Calculated properties

BeHg4Se5 [I-4, No. 82] | DFT-HSE06 | computed band gap 0.62 eV
ordered Mg0.6Zn0.4O [I4/mmm, No. 139], at 3 GPa | GW (G0W0 from PBEsol) | computed band gap 4.20 eV
BeBr2 [Ibam, No. 72] | r2SCANh | computed band gap 6.62 eV
changchengite (IrBiS) | GW (G0W0 from r2SCAN) | computed band gap 1.26 eV
InAlGa4N6 [Cmmm, No. 65], -1.6% uniaxial strain along [001] | GW (G0W0 from r2SCAN) | computed band gap 1.37 eV
Mn2LiI6 [P-31m, No. 162] | DFT-HSE06 | computed band gap 0.00 eV
SiW [P4/nmm, No. 129] | rSCAN | computed band gap 0.00 eV
TaSrBa2O6 [C2/m, No. 12] | DFT-r2SCAN | computed band gap 0.00 eV
InNi2Cu2Sb [P-4m2, No. 115], 2 + 2 superlattice | LAK | computed band gap 0.00 eV
TaRh2 [Cmcm] | HISS | computed band gap 0.00 eV
Ga2InAg9 [P4/mmm, No. 123] | DFT-r2SCAN | computed band gap 0.00 eV
ZnTi2 [Cmcm, No. 63] | DFT-r2SCAN | computed band gap 0.00 eV
PdCo2KCl8 [P-1, No. 2] | DFT-HSE06 | computed band gap 1.28 eV
Ti2Pd2Cu2GaAl [P-4m2] | DFT-r2SCAN | computed band gap 0.00 eV
patronite VS4 | DFT-HSE06 | computed band gap 2.47 eV [measured: band gap = 1.0 eV (approximate)]
CaFr2At4 [I4/mmm, No. 139] | DFT-HSE06 | computed band gap 3.66 eV
Tl3Zn3Ag2 [R32, No. 155] | HSEsol | computed band gap 0.00 eV
Al2RbKSe4 [Pm, No. 6] | GW (G0W0 from HSE06) | computed band gap 4.53 eV
HHgOF [Pmn21, No. 31], on the lattice of HCdOF | DFT-r2SCAN | computed band gap 0.49 eV
Ti2Ce2O5S2 [I4/mmm, No. 139] | DFT-HSE06 | computed band gap 0.81 eV
CdHg4SeTe4 [R3m, No. 160], +1.2% shear strain between [11-20] and [0001] | DFT-HSE06 | computed band gap 0.00 eV
Pt5La3 [C2/m, No. 12] | DFT-r2SCAN | computed band gap 0.00 eV
InMn2O5 [Cmcm, No. 63] | DFT-HSE06 | computed band gap 0.00 eV
AlIn2As3 [Cm, No. 8] | HSE06@PBE | computed band gap 1.04 eV
PbSnS2 [P21/m] | evGW@r2SCAN | computed band gap 1.12 eV [measured: PbSnS2 (Pnma): optical gap = 1.05 eV]
RbK2InCl4 [P2/m] | DD-RSH-CAM | computed band gap 5.88 eV
WMoV9 [Cm, No. 8], at 1.5 GPa | SG4 | computed band gap 0.00 eV
CaAl2Si2O7(OH)2·H2O [Cmcm, No. 63] | DFT-PBE | computed band gap 5.13 eV
Hf4Sr3BaO12 [Amm2, No. 38] | MN12-SX | computed band gap 5.62 eV
ZnSiSb2 [I-42d, No. 122] | DFT-r2SCAN | computed band gap 0.83 eV
PtCaP [P63/mmc, No. 194] | DFT (LDA) | computed band gap 0.00 eV
Li3SbSe4 [I-42m, No. 121], on the lattice of Li3SbS4 | B1WC | computed band gap 2.40 eV